First-principles data

## BiSb [P2/m]
PBE+D4 results
volume of the unit cell (Z = 6): 389.3 Å³